Computed values

* AgMg2AlSe4 [I-42m, no. 121], (0 0 1)-oriented surface, terminated by a half layer of Mg over 2 Se, from the bulk band edges: HSE E_vac − E_CBM 4.62 eV